trigonal As2Ba3HgNa2S2 in P-3m1 by DFT-r2SCAN -> magnetic moment 0.00 Bohr magnetons per atom
Mn2GaO4 in P4122 by r2SCAN+U -> magnetic moment 0.00 Bohr magnetons per atom
monoclinic MnP2S6 in C2 by r2SCAN+rVV10 -> Néel transition temperature 96 K, MFA critical temperature Tc 169 K, asymptotic Curie temperature 164 K, energy width of the spin-wave spectrum 43 meV
2H-molybdenum disulfide, nearest-neighbor V(S)–V(Mo) pair by DFT-HSE06 (remark: another spin is within 0.1 eV) -> total magnetisation (charge state -2) 0 Bohr magnetons
tetragonal Ag3La4Zn in P4/mmm, pressurized to 4 GPa by PET-OMAD-S (machine-learned potential) (remark: doubtful: it relaxed to a cell whose proportions differ from the given one's by over 8%) -> V/N 24.4 Å³/atom
monoclinic Cl2PtS2 in C2/m, sheet, layer number N = 1 by HISS -> valence band maximum below the vacuum level 7.83 eV
rhombohedral AlCa4Ga2 in R-3m by SevenNet-0 (machine-learned potential) -> frequency of the lowest Γ-point optical mode (negative values denote imaginary frequencies) 41.75 cm⁻¹
Lu5Si3C in P63/mcm by DFT-r2SCAN -> Lu 5d electron count per atom (filled states) 2.1, Lu 4f electron count per atom (filled states) 14, centre of gravity of the occupied Lu 4f states with respect to the Fermi energy -4.46 eV, Si 3p electron count per atom (filled states) 3.1, centre of gravity of the occupied Si 3p states with respect to the Fermi energy -2.11 eV, C 2p electron count per atom (filled states) 3.3